crystal	symmetry	system	functional	V/N [Å³ per atom]
ZnFe4Ge	C2/m	-	r²SCAN	12.3
YCaNa3Se4	P-43m	-	PET-OMat-S (machine-learned potential)	31.4
MnP-type molybdenum monoarsenide	-	-	r²SCAN	16.3
Mg7S2Se3Te2	R3m	-	MACE-MPA-0 (machine-learned potential)	28.0
Zn3STe2	P3m1	-	GGA-PBEsol	25.0
CaLa2Pd3	P4/mmm	-	GGA-PBEsol	22.9
Hf3Ba8Sb4O24	I4/mmm	-	r²SCAN	14.5
Ga3In2BAs6	Pmm2	-	r²SCAN	22.9
PtEu2Si3	P6/mmm	-	r²SCAN	21.3
Hf5Fe	C2/m	+0.5% uniaxial strain along [001]	GGA-PBEsol	19.3
RuCaC	P4/nmm	at 6 GPa	GGA-PBEsol	16.6
GaAl2Te3	C2/m	-	LDA	24.2